First-principles data

According to r2SCAN+rVV10, Ca₃WO₆ [No. 12] has a volume of the conventional unit cell (Z = 2) of 260.5 Å³. According to DFT-LDA, CuAu-ordered AlGaN₂ has a volume of the conventional unit cell of 42.75 Å³, a number of formula units Z of 1 and a volume per atom of 10.69 Å³. According to r2SCAN meta-GGA, Nb₅Mo₄Co [No. 123] has a volume of the conventional unit cell (10 atoms) of 162.1 Å³ and a volume per atom of 16.21 Å³. According to PET-MAD-S 1.6 (machine-learned potential), Sc₃As₂S [No. 12] has a volume of the conventional unit cell of 235.4 Å³, a number of formula units Z of 2 and a volume per atom of 19.61 Å³. At the DFT (PBEsol) level, WV₃C₄ [No. 187] shows a volume of the conventional unit cell of 74.86 Å³, a number of formula units Z of 1 and a volume per atom of 9.357 Å³. According to r2SCAN+rVV10, Cs2TlAgCl6 [Fm-3m] has a volume of the conventional unit cell (40 atoms) of 1162 Å³. At the r2SCAN meta-GGA level, Gd₃GaO₆ [No. 36] shows a volume of the conventional unit cell (40 atoms) of 554.4 Å³. At the DFT (PBE) level, Ho₃Ni₆Al₂ [No. 229] shows a volume of the conventional unit cell (Z = 4) of 697.8 Å³. At the DFT (PBEsol) level, Ti₂MnPt₂CoAl₂ [No. 115] shows a volume of the conventional unit cell (Z = 1) of 107.9 Å³. At the SevenNet-l3i5 (machine-learned potential) level, K₂S₂O₄ClF [No. 6] shows a volume of the conventional unit cell (Z = 1) of 219.4 Å³. According to SCAN+rVV10, Mg₂ZrRh₄In [No. 123] has a volume of the conventional unit cell (Z = 1) of 123.5 Å³ and a volume per atom of 15.44 Å³. According to PET-OMAD-S (machine-learned potential), LaScN₂ [No. 65] has a volume of the conventional unit cell of 355.1 Å³, a number of formula units Z of 6 and a volume per atom of 14.80 Å³.